Formula & Space group & System & Theory & Remark & Result \\
\hline
Na3AuO & Pm-3m & - & r2SCAN + SOC & - & valence-band spin splitting Δ_v 0.00 meV; valence-band spin-splitting strength α_v 0.00 eV Å; spin-orbit-induced spin splitting in the conduction band 0.00 meV; spin-splitting coefficient α_CB 0.00 eV Å \\
HfPdAgAl (110) surface & F-43m & 9.1 Å film & optB86b-vdW & - & theoretical energy gap 0.00 eV \\
Ca2RhGa & R3m & - & r2SCAN+rVV10 & - & average Bader charge of Ca 1.08 e; average Bader charge of Rh -1.82 e; average Bader charge of Ga -0.33 e \\
NaAg2SbCl6 & R3 & - & r2SCAN+rVV10 shifted to the HSE06 gap & - & direct-transition absorption onset at α = 1 × 10⁴ cm⁻¹ 4.21 eV; theoretical energy difference ΔE (absorption onset minus band gap) 0.13 eV; direct-transition absorption onset at α = 10 × 10⁴ cm⁻¹ 4.37 eV; 589 nm absorption coefficient due to k-conserving transitions 0.00 per μm; ideal solar conversion efficiency of a 0.5 micron thick PV cell without phonon-assisted absorption 0.0 % \\
amorphous Ta59Lu22Si19 oxide & - & - & r2SCAN+rVV10 & a learned potential made the glass; this method failed its lab check; its conductivities tend to be low & thermal conductivity (Allen-Feldman, 100 K) 0.329 W/m·K; thermal conductivity (Allen-Feldman, 150 K) 0.435 W/m·K; thermal conductivity (Allen-Feldman, 200 K) 0.513 W/m·K; thermal conductivity (Allen-Feldman, 250 K) 0.571 W/m·K; thermal conductivity (Allen-Feldman, 400 K) 0.674 W/m·K; thermal conductivity (Allen-Feldman, 500 K) 0.710 W/m·K \\
LaMnGe & Pmmn & spins parallel & AM05 & - & theoretical energy gap 0.00 eV \\
Cs4PbO3 (001) surface & P21 & top layer Cs, then 2 Cs & r2SCAN+rVV10 & The ionisation energy lies outside the usual range, so it may be wrong & surface energy γ 0.24 J m⁻² \\
Hf5Zr2N2 & C2/m & - & r²SCAN & - & shear elastic modulus 60.3 GPa; Young's modulus of elasticity 159 GPa; Poisson's ratio σ 0.31; mass per unit volume 11.2 g/cm^3; bulk modulus of elasticity 141 GPa; elastic anisotropy (universal index) 0.85 \\
La6MgGe2 & Immm & - & r²SCAN & - & μ_0M_s 0.038 T; spin polarisation P(E_F) 2 % \\
Zr3Ir2AuZn3 & P-62m & - & r²SCAN & - & ΔH_f -0.71 eV atom⁻¹ \\
InPb & P4/mmm & on the lattice of InSn & AM05 & - & lowest Γ-point phonon frequency excluding acoustic modes (imaginary reported as negative) 42.43 cm-1 \\
NaLi2CuBr4 & I-42m & Cu on the Li site & r2SCAN+rVV10 with HSE06 band edges & - & transition level ε(+/0) measured from the VBM 0.86 eV; donor ionization energy (+/0) 3.17 eV \\